{"formula": "rhombohedral F48Mo8WY7", "sg": "R-3, rhombohedral", "xc": "r²SCAN+U", "conventional cell volume (hexagonal axes, Z = 3) [Å³]": 3201, "volume per atom [Å³]": 16.67}